First-principles data

1. Zn₃Pr₄Ca₂ (space group I4/mmm, no. 139): r2SCAN meta-GGA (remark: 4f moments left out; the magnetic order is undecided) net magnetic moment 0.00 μB per formula unit
2. NiPt₄Fe₅ (space group Pmmm, no. 47): HSE06 hybrid DFT net magnetic moment 18.52 μB per formula unit
3. Cr4OF14 (space group C2/m): r2SCAN+U+rVV10 net magnetic moment 0.00 μB per formula unit
4. Sb₂AsO₈P (space group P2₁/m, no. 11): r2SCAN meta-GGA net magnetic moment 0.00 μB per formula unit